DFT results

Within AM05, BaCuLaMg₂ (space group P4/mmm) is found to have a D(E) averaged from about 0.2 eV below to about 0.2 eV above EF of 0.995 states/eV per atom. Ga at the Si position complexed with a native C interstitial in 4H-CSi was studied in r2SCAN (remark: at or just beyond a band edge in HSE06), where its (+3/+1) thermodynamic transition level above the valence band edge equals -0.51 eV. Within PBEsol, In₂Rh₃Sc₂ (space group R-3m) is found to have an electron-phonon resistivity at 300 K of 13.4 uOhm cm. PuSbSn₂ (space group P4/mmm) was studied in r2SCAN+rVV10, where its Pu 6d projected DOS at the Fermi level (states/eV per Pu atom) equals 0.24, its Pu 5f projected DOS at the Fermi level (states/eV per Pu atom) equals 1.44, its Sn 5s projected DOS at the Fermi level (states/eV per Sn atom) equals 0.051, its Sn 5p projected DOS at the Fermi level (states/eV per Sn atom) equals 0.29, its Sb 5s projected DOS at the Fermi level (states/eV per Sb atom) equals 0.028 and its Sb 5p projected DOS at the Fermi level (states/eV per Sb atom) equals 0.27. CrO₃ (space group Ama2) was studied in r2SCAN+rVV10, where its EFG Vzz (Cr) equals -3.10 ×10²¹ V/m², its (Vxx − Vyy)/Vzz at the Cr site equals 0.02, its Cr quadrupolar coupling constant CQ (absolute value) equals 11.2 MHz and its highest NQR transition frequency for Cr equals 5.62 MHz. Within r2SCAN, ordered In₀.₂₅Ga₀.₇₅ (space group Cmcm) is found to have a density ρ of 6.60 g/cm3. MgS/Hg0.0625Mg0.9375S on ZnSe(001) was studied in HSE06 with spin–orbit coupling, where its conduction band offset ΔEc (positive if lower in the first layer) equals -0.462 eV, its valence band offset ΔEv (positive if lower in the second layer) equals -0.268 eV, its calculated bandgap of the first layer equals 4.54 eV and its calculated bandgap of the second layer equals 3.81 eV. Within r2SCAN+rVV10, B₄Br₂₃Tb₁₆(1 1 -1) surface (space group C2/m) (outermost layer Br (out of 3 Br), subsurface Br, Tb, 2 Br (out of 3 Br) and Tb and, on the other side, outermost layer Br (out of 3 Br), subsurface Br, Br, Tb, 2 Br (out of 3 Br) and Tb) is found to have a mean surface excess energy per unit area of 0.37 J/m2 and an average tensile surface stress (τ11 + τ22)/2 of 0.1 N/m.